Simulation summary

BaPtAsO6 (space group P312); DFT (r2SCAN); plasma frequency 0.45 eV; rms Fermi velocity 1.03 ×10⁵ m/s; resistivity times mean free path 272 ×10⁻¹⁶ Ω m²; lowest plasma frequency 0.25 eV; highest plasma frequency 0.52 eV; resistivity times mean free path along best axis 210 ×10⁻¹⁶ Ω m²
Sr2Ni3CuAs4 (space group P-4m2); DFT (r2SCAN); plasma frequency 3.85 eV; rms Fermi velocity 4.69 ×10⁵ m/s; resistivity times mean free path 16.8 ×10⁻¹⁶ Ω m²; lowest plasma frequency 2.99 eV; highest plasma frequency 4.22 eV; resistivity times mean free path along best axis 14.0 ×10⁻¹⁶ Ω m²
EuMnOsP2 (space group I-4m2); DFT (r2SCAN); plasma frequency 2.67 eV; rms Fermi velocity 2.99 ×10⁵ m/s; resistivity times mean free path 22.7 ×10⁻¹⁶ Ω m²; lowest plasma frequency 1.83 eV; highest plasma frequency 3.00 eV; resistivity times mean free path along best axis 18.6 ×10⁻¹⁶ Ω m²
Nb6WFe (space group I4/mmm); DFT (r2SCAN); plasma frequency 5.28 eV; rms Fermi velocity 5.00 ×10⁵ m/s; resistivity times mean free path 9.54 ×10⁻¹⁶ Ω m²; lowest plasma frequency 4.22 eV; highest plasma frequency 5.73 eV; resistivity times mean free path along best axis 8.16 ×10⁻¹⁶ Ω m²
AcPd2Al3 (space group P6/mmm); DFT (r2SCAN); plasma frequency 5.42 eV; rms Fermi velocity 7.11 ×10⁵ m/s; resistivity times mean free path 12.8 ×10⁻¹⁶ Ω m²; lowest plasma frequency 5.06 eV; highest plasma frequency 5.58 eV; resistivity times mean free path along best axis 11.7 ×10⁻¹⁶ Ω m²
Bi2PdIrO8 (space group P2/m); DFT (r2SCAN); plasma frequency 2.43 eV; rms Fermi velocity 3.47 ×10⁵ m/s; resistivity times mean free path 31.3 ×10⁻¹⁶ Ω m²; lowest plasma frequency 1.58 eV; highest plasma frequency 3.53 eV; resistivity times mean free path along best axis 15.5 ×10⁻¹⁶ Ω m²
LaInBi3 (space group P2_1/m); r2SCAN+rVV10; plasma frequency 2.93 eV; rms Fermi velocity 5.84 ×10⁵ m/s; resistivity times mean free path 36.0 ×10⁻¹⁶ Ω m²; lowest plasma frequency 1.91 eV; highest plasma frequency 3.97 eV; resistivity times mean free path along best axis 21.0 ×10⁻¹⁶ Ω m²
ZnAl4 (space group I4/m); DFT (r2SCAN); plasma frequency 11.34 eV; rms Fermi velocity 15.4 ×10⁵ m/s; resistivity times mean free path 6.11 ×10⁻¹⁶ Ω m²; lowest plasma frequency 11.04 eV; highest plasma frequency 11.93 eV; resistivity times mean free path along best axis 5.59 ×10⁻¹⁶ Ω m²